Compound; Symmetry; Method; Result
In2NP; P3m1, #156; PBE; conventional cell volume (Z = 1) 83.95 Å³
Ni2B; I4/mcm; HSE06; "unit cell volume 102.0 Å³; number of atoms in the cell 12"
Sc2Pd2Ag; P4/mbm, #127; PET-OMAD-S (machine-learned potential); "unit-cell volume 178.6 Å³; number of formula units Z 2"
ordered Al0.5In1.5O3; Pm, #6; PBEsol; "conventional cell volume 121.5 Å³; number of atoms in the cell 10; volume per atom 12.15 Å³"
NaLiRuO3; C2/m; r2SCAN; "conventional cell volume 244.1 Å³; number of formula units Z 4; volume per atom 10.17 Å³"
Ho4NiGa12; Im-3m, #229; r2SCAN; "volume of the unit cell 608.6 Å³; number of atoms in the cell 34; volume per atom 17.90 Å³"
HfNb2C3; P-3m1, #164; r²SCAN+SOC; "volume of the unit cell 69.76 Å³; number of formula units Z 1"
TiPdNiAl; P-6m2, #187; TM; "volume of the conventional unit cell (8 atoms) 114.6 Å³; volume per atom 14.33 Å³"
CrRu3Si3Te; R3; r2SCAN; "volume of the conventional unit cell (hexagonal axes) 353.8 Å³; number of atoms in the cell 24"
ScBN2; R3m; PBEsol; "unit cell volume (hexagonal axes) 117.7 Å³; number of formula units Z 3"
Cu3TaSSe3; R3m; r2SCAN; "volume of the conventional unit cell (hexagonal axes) 533.3 Å³; number of atoms in the cell 24"
stannite copper zinc silicon sulfide; I-42m, #121; PET-OMAD-S (machine-learned potential); "unit cell volume 280.6 Å³; number of atoms in the cell 16"
D022-Mn3Ga; I4/mmm; PBEsol; "unit cell volume (Z = 2) 95.47 Å³; volume per atom 11.93 Å³"
Ni5GaTe2; I4/mmm; r²SCAN+rVV10; volume of the unit cell (16 atoms) 258.1 Å³
MgZrP2; R-3m, #166; r2SCAN; "cell volume (hexagonal axes, Z = 3) 228.7 Å³; volume per atom 19.06 Å³"
cubic praseodymium dihydride; -; BLYP; conventional cell volume (Z = 4) 178.3 Å³